First-principles data

r²SCAN+rVV10 predicts that TlMn<sub>3</sub>S<sub>6</sub> [P-3m1] has an electrons per atom (filled shells, Tl 6s) of 1.7, a band centre from the Fermi level (filled shells, Tl 6s) of -5.64 eV, an electrons per atom (filled shells, Tl 6p) of 1.2, an electrons per atom (filled shells, Mn 3d) of 5.2, a band centre from the Fermi level (filled shells, Mn 3d) of -3.94 eV and an electrons per atom (filled shells, S 3p) of 4.6. r2SCAN meta-GGA predicts that LaMg2GeSi [I4mm] has an electrons per atom (filled shells, Ge 4p) of 3.6, a band centre from the Fermi level (filled shells, Ge 4p) of -2.65 eV, an electrons per atom (filled shells, Si 3p) of 3.5 and a band centre from the Fermi level (filled shells, Si 3p) of -2.64 eV. r2SCAN meta-GGA gives Mo<sub>2</sub>Rh<sub>4</sub>Pt<sub>3</sub> [C2/m] an electrons per atom (filled shells, Mo 4d) of 5.1, a band centre from the Fermi level (filled shells, Mo 4d) of -3.20 eV, an electrons per atom (filled shells, Rh 4d) of 8.2, a band centre from the Fermi level (filled shells, Rh 4d) of -2.90 eV, an electrons per atom (filled shells, Pt 5d) of 8.8 and a band centre from the Fermi level (filled shells, Pt 5d) of -4.08 eV. r2SCAN meta-GGA gives Ca<sub>3</sub>Cu<sub>9</sub>Ga<sub>2</sub> [Immm] an electrons per atom (filled shells, Cu 3d) of 9.8, a band centre from the Fermi level (filled shells, Cu 3d) of -3.14 eV, an electrons per atom (filled shells, Ga 4s) of 1.5, a band centre from the Fermi level (filled shells, Ga 4s) of -6.71 eV, an electrons per atom (filled shells, Ga 4p) of 3.1 and a band centre from the Fermi level (filled shells, Ga 4p) of -3.01 eV.